Computed values

When Ca on Al's site next to La on Al's site in α-Al2O3 in R-3c is calculated with HSE06 (remark: the host may rearrange around Ca_Al–La_Al(+1)), the binding energy E$_b$ ((Ca$_\text{Al}$-La$_\text{Al}$)$^{•}$ formed from Ca$_\text{Al}^{×}$ + La$_\text{Al}^{•}$, positive = bound) is 0.67 eV.

When the Nb$_\text{Zr}$–Ca$_\text{Zr}$ complex in monoclinic ZrO$_2$ is calculated with HSE06, the binding energy E$_b$ (Fermi level in the middle of the gap, positive = bound) is 0.56 eV and the binding energy E$_b$ (Fermi level at the conduction band minimum, positive = bound) is -0.29 eV.

We ran HSE06 on the H$_\text{i}$–H$_\text{i}$ complex in monoclinic HfO$_2$ in P2$_1$/c and found that its binding energy E$_b$ (Fermi level at the host's own trapped hole's level, positive = bound) is -0.15 eV, its binding energy E$_b$ (Fermi level in the middle of the gap, positive = bound) is -0.15 eV, its binding energy E$_b$ (Fermi level at the conduction band minimum, positive = bound) is -0.09 eV and its binding energy E$_b$ (neutral pair from neutral constituents, positive = bound) is 3.82 eV.

We ran r2SCAN on the F$_\text{i}$–In$_\text{Si}$ complex in c-Si and found that its binding energy E$_b$ ((In$_\text{Si}$-F$_\text{i}$)$^{×}$ formed from In$_\text{Si}$′ + F$_\text{i}^{•}$, positive = bound) is 0.83 eV.

We ran HSE06 on Al on Ga's site next to Sn on Ga's site in wurtzite GaN in P63mc and found that its binding energy E$_b$ (Fermi level at the valence band maximum, positive = bound) is 0.02 eV, its binding energy E$_b$ (Fermi level in the middle of the gap, positive = bound) is 0.02 eV, its binding energy E$_b$ (Fermi level at the conduction band minimum, positive = bound) is 0.02 eV and its binding energy E$_b$ (neutral pair from neutral constituents, positive = bound) is 0.02 eV.

When the Si$_\text{As}$–Si$_\text{As}$ complex in zinc-blende GaAs is calculated with HSE06, the binding energy E$_b$ (Fermi level at the valence band maximum, positive = bound) is 0.16 eV, the binding energy E$_b$ (Fermi level in the middle of the gap, positive = bound) is -0.28 eV, the binding energy E$_b$ (Fermi level at the conduction band minimum, positive = bound) is -0.28 eV and the binding energy E$_b$ (neutral pair from neutral constituents, positive = bound) is 0.16 eV.

We ran HSE06 on the Na$_\text{Cd}$–Ga$_\text{Cd}$ complex in zinc-blende CdTe in F$\bar{4}$3m and found that its binding energy E$_b$ (Fermi level at the valence band maximum, positive = bound) is 0.34 eV, its binding energy E$_b$ (Fermi level in the middle of the gap, positive = bound) is 0.34 eV, its binding energy E$_b$ (Fermi level at the conduction band minimum, positive = bound) is 0.34 eV and its binding energy E$_b$ (neutral pair from neutral constituents, positive = bound) is 1.86 eV.

When the B$_\text{Si}$–B$_\text{Si}$ complex in zircon-type HfSiO$_4$ is calculated with r2SCAN (remark: the host may rearrange around B_Si–B_Si(+1); a lower state of B_Si–B_Si(+1) may be missing), the binding energy E$_b$ ((B$_\text{Si}$-B$_\text{Si}$)$^{•}$ formed from B$_\text{Si}^{×}$ + B$_\text{Si}^{•}$, positive = bound) is 1.10 eV.

When C on N's site next to a vacancy of Al in wurtzite AlN in P63mc is calculated with HSE06 (remark: C_N–v_Al can rearrange into a lower defect; v_Al can rearrange into a lower defect), the binding energy E$_b$ ((C$_\text{N}$-V$_\text{Al}$)′′ formed from C$_\text{N}$′ + V$_\text{Al}$′, positive = bound) is 0.64 eV and the binding energy E$_b$ ((C$_\text{N}$-V$_\text{Al}$)′′′ formed from C$_\text{N}$′ + V$_\text{Al}$′′, positive = bound) is -0.13 eV.

When the Zr$_\text{Si}$–S$_\text{O}$ complex in quartz (SiO$_2$) in P3$_2$21 is calculated with r2SCAN (remark: the host may rearrange around S_O–Zr_Si(+2); S_O(+2) may not be converged; the host may rearrange around S_O(+2)), the binding energy E$_b$ ((S$_\text{O}$-Zr$_\text{Si}$)$^{••}$ formed from S$_\text{O}^{••}$ + Zr$_\text{Si}^{×}$, positive = bound) is 2.22 eV.

We ran r2SCAN on C on O's site next to F on O's site in bixbyite In2O3 in Ia-3 and found that its binding energy E$_b$ ((C$_\text{O}$-F$_\text{O}$)$^{•••}$ formed from C$_\text{O}^{••}$ + F$_\text{O}^{•}$, positive = bound) is -0.29 eV.

When the H$_\text{i}$–F$_\text{i}$ complex in ZnGaInO$_4$ in P2/m (an ordered alloy) is calculated with HSE06 (remark: F_i–H_i(+2) is lower with its parts further apart; the host may rearrange around F_i–H_i(+2); F_i(+1) can rearrange into a lower defect; F_i can rearrange into a lower defect), the binding energy E$_b$ ((F$_\text{i}$-H$_\text{i}$)$^{••}$ formed from F$_\text{i}^{•}$ + H$_\text{i}^{•}$, positive = bound) is 0.03 eV.

When the Ti$_\text{Si}$–Al$_\text{Si}$ complex in beta-Si$_3$N$_4$ in P6$_3$/m is calculated with HSE06, the binding energy E$_b$ (Fermi level at the valence band maximum, positive = bound) is -0.03 eV, the binding energy E$_b$ (Fermi level in the middle of the gap, positive = bound) is 0.02 eV, the binding energy E$_b$ (Fermi level at the conduction band minimum, positive = bound) is -1.06 eV and the binding energy E$_b$ (neutral pair from neutral constituents, positive = bound) is -0.03 eV.

We ran HSE06 on the Ta$_\text{Hf}$–Sr$_\text{Hf}$ complex in ZrHfO$_4$ in Pc (an ordered alloy) and found that its binding energy E$_b$ (Fermi level in the middle of the gap, positive = bound) is 0.47 eV and its binding energy E$_b$ (neutral pair from neutral constituents, positive = bound) is 3.63 eV.

When S on O's site next to interstitial Ga in beta-Ga2O3 in C2/m is calculated with HSE06, the binding energy E$_b$ ((S$_\text{O}$-Ga$_\text{i}$)$^{•}$ formed from S$_\text{O}^{×}$ + Ga$_\text{i}^{•}$, positive = bound) is 0.23 eV.

We ran r2SCAN on the B$_\text{N}$–Al$_\text{B}$ complex in hexagonal BN and found that its binding energy E$_b$ ((Al$_\text{B}$-B$_\text{N}$)$^{×}$ formed from Al$_\text{B}^{×}$ + B$_\text{N}^{×}$, positive = bound) is 0.87 eV, its binding energy E$_b$ ((Al$_\text{B}$-B$_\text{N}$)′ formed from Al$_\text{B}^{×}$ + B$_\text{N}$′, positive = bound) is 0.65 eV and its binding energy E$_b$ ((Al$_\text{B}$-B$_\text{N}$)′′ formed from Al$_\text{B}^{×}$ + B$_\text{N}$′′, positive = bound) is 0.54 eV.

When the Ge$_\text{Y}$–Ge$_\text{Y}$ complex in cubic Y$_2$O$_3$ in Ia$\bar{3}$ is calculated with PBE0 (remark: some electrons of Ge_Y–Ge_Y(-4) may be the host's own; the host may rearrange around Ge_Y–Ge_Y(-4); some electrons of Ge_Y(-2) may be the host's own), the binding energy E$_b$ ((Ge$_\text{Y}$-Ge$_\text{Y}$)′′′′ formed from Ge$_\text{Y}$′′ + Ge$_\text{Y}$′′, positive = bound) is -0.01 eV.

We ran HSE06 on the S$_\text{C}$–Ge$_\text{Si}$ complex in 4H-SiC and found that its binding energy E$_b$ (Fermi level at the valence band maximum, positive = bound) is -0.07 eV, its binding energy E$_b$ (Fermi level in the middle of the gap, positive = bound) is -0.07 eV, its binding energy E$_b$ (Fermi level at the conduction band minimum, positive = bound) is -0.07 eV and its binding energy E$_b$ (neutral pair from neutral constituents, positive = bound) is -0.07 eV.

We ran r2SCAN on the C$_\text{Ge}$–B$_\text{Ge}$ complex in diamond-cubic Ge and found that its binding energy E$_b$ ((B$_\text{Ge}$-C$_\text{Ge}$)′ formed from B$_\text{Ge}$′ + C$_\text{Ge}^{×}$, positive = bound) is -0.42 eV.

We ran HSE06 on Y on La's site next to interstitial O in hexagonal La2O3 in P-3m1 (remark: the host may rearrange around O_i(+2)) and found that its binding energy E$_b$ (Fermi level at the host's own trapped hole's level, positive = bound) is 0.64 eV.

When the V$_\text{Sn}$–Ta$_\text{Sn}$ complex in tetragonal rutile SnO$_2$ is calculated with PBE0 (remark: the host may rearrange around Ta_Sn–v_Sn(0); Ta_Sn–v_Sn can rearrange into a lower defect; the host may rearrange around v_Sn(-1); v_Sn can rearrange into a lower defect), the binding energy E$_b$ ((Ta$_\text{Sn}$-V$_\text{Sn}$)$^{×}$ formed from Ta$_\text{Sn}^{•}$ + V$_\text{Sn}$′, positive = bound) is 2.06 eV.

When the C$_\text{i}$–Al$_\text{C}$ complex in diamond (C) is calculated with HSE06 (remark: the host may rearrange around Al_C–C_i(-3)), the binding energy E$_b$ (Fermi level at the conduction band minimum, positive = bound) is 2.26 eV.

We ran r2SCAN on the H$_\text{i}$–V$_\text{N}$ complex in Si$_2$N$_2$O in Cmc2$_1$ (remark: v_N–H_i(0) can rearrange into a lower defect; v_N–H_i can rearrange into a lower defect; v_N can rearrange into a lower defect) and found that its binding energy E$_b$ ((V$_\text{N}$-H$_\text{i}$)$^{×}$ formed from V$_\text{N}$′ + H$_\text{i}^{•}$, positive = bound) is 2.95 eV.

When Al on Ti's site next to Mg on Ti's site in anatase TiO2 in I41/amd is calculated with HSE06 (remark: the host may rearrange around Al_Ti–Mg_Ti(+1); a lower state of Al_Ti–Mg_Ti(+1) may be missing; the host may rearrange around Mg_Ti(+1)), the binding energy E$_b$ ((Al$_\text{Ti}$-Mg$_\text{Ti}$)$^{•}$ formed from Al$_\text{Ti}^{×}$ + Mg$_\text{Ti}^{•}$, positive = bound) is 1.55 eV.

When Cd on In's site next to a vacancy of In in zinc-blende InP in F-43m is calculated with r2SCAN (remark: Cd_In–v_In can rearrange into a lower defect; v_In can rearrange into a lower defect), the binding energy E$_b$ ((Cd$_\text{In}$-V$_\text{In}$)′′′ formed from Cd$_\text{In}$′ + V$_\text{In}$′′, positive = bound) is -0.33 eV.